Computed values

crystal & space group & system & functional & result \\
\hline
orthorhombic BaSrPt$_2$Ga$_2$Sn$_4$ & No. 38 & - & DFT-r2SCAN & lowest zone-centre optic mode frequency (negative when imaginary) 58.92 cm-1 \\
rhombohedral Bi$_2$S$_3$ & No. 167 & - & AM05 & lowest zone-centre optic mode frequency (negative when imaginary) 45.52 cm-1 \\
trigonal Cd$_5$ZnS$_2$Te$_4$ & No. 156 & - & DFT-r2SCAN & lowest zone-centre optic mode frequency (negative when imaginary) 17.86 cm-1 \\
tetragonal WMn$_2$Pt & No. 123 & - & PET-OMat-S (machine-learned potential) & lowest zone-centre optic mode frequency (negative when imaginary) 101.2 cm-1 \\
hexagonal SrCaNBr & No. 186 & in the SrCaNI lattice & DFT-PBEsol & lowest zone-centre optic mode frequency (negative when imaginary) 34.86 cm-1; mean high-frequency relative permittivity 4.994; directionally averaged long-wavelength refractive index 2.235; birefringence (n$_e$ − n$_o$) -0.051 \\
rhombohedral Ca$_2$PdSe & No. 166 & - & DFT-PBEsol & lowest zone-centre optic mode frequency (negative when imaginary) 92.11 cm-1 \\
monoclinic MgCu$_2$SiSeTe$_3$ & No. 8 & (001)-plane biaxial strain: +0.75% & HISS & lowest zone-centre optic mode frequency (negative when imaginary) 55.99 cm-1 \\
monoclinic W$_4$CuAgAl$_6$ & No. 12 & - & DFT-HSE06 & lowest zone-centre optic mode frequency (negative when imaginary) 31.44 cm-1 \\
trigonal PtPd$_2$ & No. 164 & +3% (0001) biaxial strain, out-of-plane dimension fixed & DFT-PBEsol & lowest zone-centre optic mode frequency (negative when imaginary) 78.88 cm-1 \\
trigonal Bi$_2$STeCl$_2$ & No. 156 & - & r2SCAN+D3(BJ)-ATM & lowest zone-centre optic mode frequency (negative when imaginary) 19.32 cm-1; mean high-frequency relative permittivity 7.349; directionally averaged long-wavelength refractive index 2.711 \\
orthorhombic Cu$_2$PbS$_2$Se & No. 44 & - & DFT-PBEsol & lowest zone-centre optic mode frequency (negative when imaginary) 45.53 cm-1 \\
monoclinic VNi$_5$ & No. 12 & +1.5% uniaxial deformation along [001] & PET-OMat-S (machine-learned potential) & lowest zone-centre optic mode frequency (negative when imaginary) 172.4 cm-1 \\